Task: estimate the r2SCAN+D3(BJ) result for PbZn2O3 [Immm].
Answer: electron effective mass m* 0.90 mₑ

Task: estimate the r2SCAN+rVV10 result for Ac₂LiNaTe₄ [P2/m].
Answer: average partial charge on sodium by Bader partitioning 0.85 e, average partial charge on lithium by Bader partitioning 0.92 e, average partial charge on actinium by Bader partitioning 1.90 e and average partial charge on tellurium by Bader partitioning -1.39 e

Q: What does r2SCAN give for CrNbGe [P6̄2m]?
A: The μ_0M_s is 0.59 T and the degree of spin polarisation at the Fermi energy is 69 %.

Task: estimate the r2SCAN result for WHo₆O₁₂ [R3̄].
Answer: Ho RMS displacement per axis at 0 K 0.030 Å, W RMS displacement per axis at 0 K 0.026 Å and O RMS displacement per axis at 0 K 0.054 Å

Task: estimate the r2SCAN result for In₅Pd₂Y₄ [P2/m].
Answer: Y 4d partial density of states at the Fermi level per eV per Y atom 0.81, Pd 4d partial density of states at the Fermi level per eV per Pd atom 0.11, In 5s partial density of states at the Fermi level per eV per In atom 0.040 and In 5p partial density of states at the Fermi level per eV per In atom 0.40

Task: estimate the HSE06 result for a vacancy–Hf defect pair (VZn–HfIn) in indium gallium zinc oxide (InGaZnO₄) [P2/m] (compositionally ordered alloy) (remark: the host may rearrange around Hf_In–v_Zn(+2); a lower state of Hf_In–v_Zn(+2) may be missing).
Answer: net magnetic moment of the defect with charge +2 1 μ_B

Q: What does HSE06+D3(BJ) give for tungstenite (tungsten(IV) sulfide) [P6₃/mmc] (+2.25% axial strain in the [112̄0] direction)?
A: The calculated energy gap is 1.46 eV.
Measurements on unstrained WS2 (P63/mmc) find a band gap of 1.4 eV (indirect, bulk).

Q: What does r2SCAN give for arsenopyrite-type OsAsS?
A: The density of states effective mass for electrons is 1.4 mₑ, the CB effective density of states at 300 K is 4.4e+19 per cm³, the gap to the next-higher conduction band is 0.02 eV, the effective mass of holes is 1.2 mₑ, the hole DOS effective mass is 4.3 mₑ and the VB effective density of states at 300 K is 2.2e+20 per cm³.

Task: estimate the HSE06 result for orthorhombic distrontium silicide(001) (Sr termination above Si, from the bulk band edges).
Answer: conduction band minimum below the vacuum level 1.71 eV

Q: What does r2SCAN+rVV10 with HSE06 band edges give for Ag (001) in contact with CaF₂ (111)?
A: The n-type Schottky barrier height is 3.68 eV.

Task: estimate the r2SCAN result for SnMgCa [P2₁/m].
Answer: energy above hull (E_hull) 0.0 meV atom⁻¹, energy of cohesion 3.00 eV per atom, ρ_calc 3.77 g/cm^3 and formation energy E_f calculated with spin–orbit coupling (SOC) -0.648 eV per atom

Task: estimate the r2SCAN result for AgPd₃Mg₆ [P2₁/m].
Answer: principal EFG component Vzz at the Ag site 0.81 ×10²¹ V/m² and EFG asymmetry parameter η at the Ag site 0.21

Task: estimate the r2SCAN+rVV10 result for MnZr3Se8 [R-3m].
Answer: interlayer sliding barrier 2.35 meV Å⁻² and interlayer slip barrier (harder-to-shear interface if there are two) 2.35 meV Å⁻²

Q: What does r2SCAN, of the electrons alone, at long wavelengths give for Al₇O₂₃P₅ [C2]?
A: The birefringence δ is 0.006 and the real part of the refractive index is 1.533.

Q: What does HSE06 give for InAgGeSe₄ [I4̄]?
A: The calculated energy gap is 2.01 eV.
In experiments on InAgGeSe4 (tetragonal), the band gap is 1.58 eV.

Task: estimate the r2SCAN+rVV10 with HSE06 band edges result for a Sc₂O₃ (100) (Ia3̄)/Bi₂MgO₆ (100) (P4₂/mnm) heterostructure.
Answer: barrier height for holes going from Sc₂O₃ to Bi₂MgO₆ 0.60 eV and barrier height for electrons going from Bi₂MgO₆ to Sc₂O₃ 5.22 eV